DFT results

rhombohedral Cu$_{6}$PS$_{5}$Br (space group R3c) / r2SCAN meta-GGA / energy separation between the two highest valence bands 0.00 eV
monoclinic LaHgO$_{2}$Br (space group P2$_{1}$/m) / r2SCAN meta-GGA / energy separation between the two highest valence bands 0.06 eV
orthorhombic Ba$_{4}$BiSbO$_{8}$ (space group Cmmm) / r2SCAN meta-GGA / energy separation between the two highest valence bands 1.68 eV
beta-zinc diphosphide / r2SCAN meta-GGA / energy separation between the two highest valence bands 0.00 eV
tetragonal TlAgMgF$_{6}$ (space group P4$_{2}$nm) / r2SCAN meta-GGA / energy separation between the two highest valence bands 0.00 eV
triclinic ZnIn$_{2}$Se$_{2}$S$_{2}$ (space group P1) / r2SCAN+rVV10 / energy separation between the two highest valence bands 0.06 eV
triclinic C$_{3}$H$_{9}$Li$_{2}$NO$_{7}$S (space group P$\bar{1}$) / r2SCAN+rVV10 / energy separation between the two highest valence bands 0.03 eV
orthorhombic Ca$_{3}$Al$_{2}$N$_{4}$ (space group Pnna) / r2SCAN meta-GGA / energy separation between the two highest valence bands 0.00 eV
orthorhombic Pb$_{6}$MoO$_{6}$(BO$_{3}$)$_{2}$ (space group Cmcm) / r2SCAN+rVV10 / energy separation between the two highest valence bands 0.40 eV
hexagonal CsAs$_{4}$O$_{6}$I (space group P6/mmm) / r2SCAN+rVV10 / energy separation between the two highest valence bands 1.09 eV
Na2CaPbBr6 (space group R3) / r2SCAN+rVV10 / energy separation between the two highest valence bands 0.46 eV
Li3TbHo2Se6 (space group C2/m) / r2SCAN meta-GGA / energy separation between the two highest valence bands 0.01 eV